Simulation summary

We ran r²SCAN on orthorhombic Pt2MnIn in Pmmn and found that its quadrupole coupling size (In) is 20.7 MHz and its highest NQR line (In) is 3.36 MHz.
When monoclinic Na3Co(AsO4)(BO3) in P21/m is calculated with r2SCAN+U, the quadrupole coupling size (B) is 2.50 MHz, the highest NQR line (B) is 1.28 MHz, the field gradient Vzz (As) is -1.47 ×10²¹ V/m², the field gradient's asymmetry (As) is 0.45, the quadrupole coupling size (As) is 11.0 MHz and the highest NQR line (As) is 5.70 MHz.
When tetragonal MnPd3Zn2 in P4/mmm is calculated with r²SCAN, the quadrupole coupling size (Zn) is 5.03 MHz and the highest NQR line (Zn) is 1.51 MHz.
We ran r²SCAN on tetragonal SrScPt2Ga in I-4m2 and found that its quadrupole coupling size (Sc) is 12.2 MHz, its highest NQR line (Sc) is 2.61 MHz, its field gradient Vzz (Ga) is 2.09 ×10²¹ V/m², its field gradient's asymmetry (Ga) is 0.00, its quadrupole coupling size (Ga) is 8.66 MHz and its highest NQR line (Ga) is 4.33 MHz.
When hexagonal Ti3Ni2Zn3 in P-62m is calculated with r²SCAN, the quadrupole coupling size (Ni) is 14.9 MHz, the highest NQR line (Ni) is 7.43 MHz, the field gradient Vzz (Zn) is -4.82 ×10²¹ V/m², the field gradient's asymmetry (Zn) is 0.91, the quadrupole coupling size (Zn) is 14.2 MHz and the highest NQR line (Zn) is 3.82 MHz.
We ran r²SCAN on orthorhombic BaNi2Zn in Pmma and found that its quadrupole coupling size (Zn) is 17.9 MHz and its highest NQR line (Zn) is 4.93 MHz.
We ran r²SCAN on Mn2Rh3Pt4 in C2/m and found that its quadrupole coupling size (Mn) is 1.94 MHz and its highest NQR line (Mn) is 0.543 MHz.
When TaRu2Pd in P4/mmm is calculated with r²SCAN, the quadrupole coupling size (Ru) is 12.0 MHz, the highest NQR line (Ru) is 3.31 MHz, the field gradient Vzz (Pd) is -1.52 ×10²¹ V/m², the field gradient's asymmetry (Pd) is 0.00, the quadrupole coupling size (Pd) is 24.3 MHz and the highest NQR line (Pd) is 7.29 MHz.
We ran r2SCAN+rVV10 on BNH3F3 in Pbca and found that its quadrupole coupling size (N) is 1.31 MHz and its highest NQR line (N) is 0.989 MHz.
When trigonal In2VTe4 in P-3m1 is calculated with r2SCAN+rVV10, the quadrupole coupling size (V) is 2.59 MHz and the highest NQR line (V) is 0.555 MHz.
When NaScSi2O6 in C2/c is calculated with r²SCAN, the quadrupole coupling size (Sc) is 5.48 MHz, the highest NQR line (Sc) is 1.16 MHz, the field gradient Vzz (Si) is -3.20 ×10²¹ V/m² and the field gradient's asymmetry (Si) is 0.10.
We ran r2SCAN+rVV10 on rhombohedral BaSrSeS in R3m and found that its quadrupole coupling size (S) is 0.834 MHz and its highest NQR line (S) is 0.417 MHz.
We ran r2SCAN+rVV10 on rhombohedral CaHgCl2 in R-3m and found that its quadrupole coupling size (Cl) is 2.38 MHz and its highest NQR line (Cl) is 1.19 MHz.
When tetragonal Ba2Ca2BiAsO in I4mm is calculated with r2SCAN+rVV10, the quadrupole coupling size (Bi) is 76.2 MHz, the highest NQR line (Bi) is 12.7 MHz, the field gradient Vzz (As) is 0.79 ×10²¹ V/m², the field gradient's asymmetry (As) is 0.00, the quadrupole coupling size (As) is 5.91 MHz and the highest NQR line (As) is 2.96 MHz.
We ran r²SCAN on tetragonal Ti4VSiSb2 in I4/mcm and found that its quadrupole coupling size (Sb) is 148 MHz and its highest NQR line (Sb) is 42.4 MHz.
When tetragonal Ti2PdPtCu2Al2 in P-4m2 is calculated with r²SCAN, the quadrupole coupling size (Pd) is 1.75 MHz, the highest NQR line (Pd) is 0.525 MHz and the field gradient Vzz (Al) is 0.04 ×10²¹ V/m².
We ran r²SCAN on Zr3IrAu2Zn3 in P-62m and found that its quadrupole coupling size (Zn) is 4.45 MHz and its highest NQR line (Zn) is 1.21 MHz.
When tetragonal ScZrPd2 in P4/mmm is calculated with r²SCAN, the quadrupole coupling size (Zr) is 3.57 MHz, the highest NQR line (Zr) is 1.07 MHz, the field gradient Vzz (Pd) is 1.45 ×10²¹ V/m², the field gradient's asymmetry (Pd) is 0.21, the quadrupole coupling size (Pd) is 23.2 MHz and the highest NQR line (Pd) is 6.88 MHz.
When monoclinic LaCuSe2 in P21/c is calculated with r²SCAN, the quadrupole coupling size (Cu) is 8.66 MHz and the highest NQR line (Cu) is 4.41 MHz.
We ran r2SCAN+U on trigonal NaBaMoF6 in P312 and found that its quadrupole coupling size (Ba) is 24.6 MHz, its highest NQR line (Ba) is 12.3 MHz, its field gradient Vzz (Mo) is 0.70 ×10²¹ V/m², its field gradient's asymmetry (Mo) is 0.00, its quadrupole coupling size (Mo) is 0.372 MHz and its highest NQR line (Mo) is 0.111 MHz.
When K2MgHfTe4 in P2/m is calculated with r2SCAN+rVV10, the quadrupole coupling size (Hf) is 775 MHz and the highest NQR line (Hf) is 164 MHz.
When orthorhombic CsLi2I2Cl in Cmcm is calculated with r2SCAN+rVV10, the quadrupole coupling size (Li) is 0.042 MHz, the highest NQR line (Li) is 0.022 MHz, the field gradient Vzz (I) is -4.44 ×10²¹ V/m², the field gradient's asymmetry (I) is 0.95, the quadrupole coupling size (I) is 73.9 MHz and the highest NQR line (I) is 19.7 MHz.
When CaLaPd5Si2 in P4/mmm is calculated with r²SCAN, the quadrupole coupling size (La) is 5.01 MHz, the highest NQR line (La) is 1.07 MHz, the field gradient Vzz (Si) is 1.14 ×10²¹ V/m² and the field gradient's asymmetry (Si) is 0.00.
We ran r²SCAN on rhombohedral NaMgIn(SO4)3 in R3c and found that its quadrupole coupling size (Mg) is 0.613 MHz, its highest NQR line (Mg) is 0.184 MHz, its field gradient Vzz (In) is 1.39 ×10²¹ V/m², its field gradient's asymmetry (In) is 0.00, its quadrupole coupling size (In) is 26.0 MHz and its highest NQR line (In) is 4.33 MHz.